Calculations on CdBr₂ in R3̄m, No. 166 (at 300 kelvin) with r²SCAN+rVV10 yield an a-axis phonon thermal conductivity κph of 2.3 W/(m·K), a lattice thermal conductivity along [010] of 2.3 W/(m·K) and a lattice thermal conductivity κl in the c direction of 0.61 W/(m·K).
Calculations on Zr–Ba–Nb–O glass (23.7 at.% Zr, 5.5 at.% Ba, 5.1 at.% Nb and 65.7 at.% O) with r²SCAN+rVV10 (remark: a learned potential made the glass) yield a density ρ of 5.337 g/cc, a tensile modulus of 104.658 GPa, a mean cationic coordination number ⟨CN⟩ of 6.590, a mean bond length of 2.252 Å and a formation energy of -3.499 eV per atom.
With HSE06+SOC, we obtain for electrons in Zn2Al2S5 in P21 a maximum PF/τ at 300 K with a Seebeck coefficient of at least 100 μV/K in magnitude of 2.1 ×10¹⁰ W/(m K² s).
Calculations on Zn₂P₂O₇ in C2, No. 5 with r2SCAN yield a formation energy per atom of -2.13 eV per atom. In the lab, Zn2P2O7 (C2/c) shows a formation enthalpy of -600 kcal/mol (single crystal, 298.15 K).